First-principles data

r2SCAN gives Y16Mg3Pd4Al (R3m) a resistivity times mean free path along worst axis of 53.3 ×10⁻¹⁶ Ω m².
r2SCAN predicts that Sr3Al2Sn2 intermetallic (No. 71) has a resistivity times mean free path along worst axis of 302 ×10⁻¹⁶ Ω m².
r2SCAN predicts that yttrium copper germanide (YCu6Ge2) (No. 123) has a resistivity times mean free path along worst axis of 12.0 ×10⁻¹⁶ Ω m².
r2SCAN gives YIrIn2 intermetallic (No. 63) a resistivity times mean free path along worst axis of 17.7 ×10⁻¹⁶ Ω m².
r2SCAN gives Hf2FeAl intermetallic (No. 123) a resistivity times mean free path along worst axis of 35.1 ×10⁻¹⁶ Ω m².
r2SCAN predicts that Ba2AgAl2 intermetallic (No. 15) has a resistivity times mean free path along worst axis of 57.7 ×10⁻¹⁶ Ω m².
r2SCAN gives strontium nickel silver arsenide (Sr2NiAgAs4) (No. 38) a resistivity times mean free path along worst axis of 52.1 ×10⁻¹⁶ Ω m².
r2SCAN predicts that V4CH3 (No. 166) has a resistivity times mean free path along worst axis of 17.6 ×10⁻¹⁶ Ω m² and a spin polarisation of current of -13 %.
r2SCAN predicts that Hf2ZnGa intermetallic (No. 123) has a resistivity times mean free path along worst axis of 21.1 ×10⁻¹⁶ Ω m².
r2SCAN predicts that Ni2Rh4IrPt2 (C2/m) has a resistivity times mean free path along worst axis of 9.00 ×10⁻¹⁶ Ω m² and a spin polarisation of current of -21 %.
r²SCAN+rVV10 gives thallium rhenium chloride (Tl6ReCl12) (No. 148) a resistivity times mean free path along worst axis of 154 ×10⁻¹⁶ Ω m² and a spin polarisation of current of 100 %.
r2SCAN gives Sc2IrAu intermetallic (No. 123) a resistivity times mean free path along worst axis of 17.0 ×10⁻¹⁶ Ω m².
r2SCAN gives Y2Pt3AuSn4 (P-4m2) a resistivity times mean free path along worst axis of 15.9 ×10⁻¹⁶ Ω m².
r2SCAN predicts that Hf3RuZn2 (P4/mmm) has a resistivity times mean free path along worst axis of 50.8 ×10⁻¹⁶ Ω m².
r2SCAN predicts that Zr5Ga2Ge (I4/mcm) has a resistivity times mean free path along worst axis of 30.7 ×10⁻¹⁶ Ω m² and a spin polarisation of current of 47 %.
r2SCAN predicts that Y2FeGa (P4/mmm) has a resistivity times mean free path along worst axis of 51.2 ×10⁻¹⁶ Ω m².
r2SCAN gives RhZnIn intermetallic (No. 189) a resistivity times mean free path along worst axis of 13.2 ×10⁻¹⁶ Ω m².
r2SCAN predicts that nickel aluminum germanide (Ni6AlGe) (No. 123) has a resistivity times mean free path along worst axis of 15.6 ×10⁻¹⁶ Ω m² and a spin polarisation of current of 0.0 %.
r2SCAN predicts that zirconium niobium carbide (ZrNb5C5) (No. 12) has a resistivity times mean free path along worst axis of 22.9 ×10⁻¹⁶ Ω m².
r2SCAN gives La3Zn2Al9 intermetallic (No. 71) a resistivity times mean free path along worst axis of 27.0 ×10⁻¹⁶ Ω m².
r2SCAN predicts that Cu8GaAl2 intermetallic (No. 12) has a resistivity times mean free path along worst axis of 9.65 ×10⁻¹⁶ Ω m².
r2SCAN predicts that Mg8Pd2Zn intermetallic (No. 8) has a resistivity times mean free path along worst axis of 17.4 ×10⁻¹⁶ Ω m².
r2SCAN predicts that SrY3Al8 intermetallic (No. 156) has a resistivity times mean free path along worst axis of 18.4 ×10⁻¹⁶ Ω m².
r2SCAN gives TmAuAl (Pnma) a resistivity times mean free path along worst axis of 29.3 ×10⁻¹⁶ Ω m².